When zirconium molybdate (Pmn21) is calculated with GW (G0W0@r2SCAN), the calculated band gap is 5.44 eV.
We ran r2SCAN on Rh4MnSc3 (R-3m) and found that its wavelength (dip in reflectance) is 410 nm and its reflectance (dip in reflectance) is 35 %.
We ran r2SCAN on Ta3YN6 (P21/m) and found that its density is 10.43 g/cm³, its energy above competing phases is 59 meV/atom and its cohesive energy is 7.02 eV/atom.
When GaPtCu2 (P21/m) is calculated with r2SCAN, the width of hyperbolic range is 0.00 eV and the mean interband ε2 from 800 to 2500 nm is 41.
When RhRu3Ca2Si4 (P-4m2) is calculated with r2SCAN, the unscreened plasma energy of free electrons is 3.17 eV, the least unscreened plasma energy over polarisations is 3.02 eV, the lowest plasmon is 18.29 eV, the sunlight absorbed by an opaque piece is 49 %, the daylight through a 10 nm film is 29 % and the width of hyperbolic range is 0.00 eV.
We ran r2SCAN on Sn5Ni10P3 (P-1) and found that its resistivity times mean free path along worst axis is 32.8 ×10⁻¹⁶ Ω m².
When ferric titanate (Cmc21) is calculated with r2SCAN, the mean field temperature is 804 K, the Curie Weiss temperature is -887 K, the magnon bandwidth is 93 meV and the fastest magnon speed is 36 km/s.
We ran HSE06 with spin–orbit coupling on Cs2Se3 (Cmc21) and found that its undoped Seebeck coefficient (900 K) is -876 μV/K.
We ran r2SCAN+U on BaMnO(BO3) (Pnma) and found that its elastic constant (C11) is 138 GPa, its elastic constant (C12) is 73.5 GPa, its elastic constant (C13) is 48.6 GPa, its elastic constant (C22) is 184 GPa, its elastic constant (C23) is 62.5 GPa and its elastic constant (C33) is 156 GPa.
We ran r2SCAN+rVV10 on InHg2CsI4 (P1) and found that its nearest neighbours (In–I) is 2.72 Å, its nearest neighbours (Hg–Hg) is 3.32 Å and its nearest neighbours (Cs–I) is 3.87 Å.
We ran r2SCAN on Zn3SrTl4F12 (Im-3m) and found that its highest NQR line (Zn) is 4.92 MHz.
We ran r2SCAN with HSE06 band edges on Zn on the Be site (Zn_Be) in ZnBeGe2As4 (I-42m) (at the allowed chemical potentials that minimize its formation energy) and found that its formation energy with Fermi level in mid gap is 0.22 eV.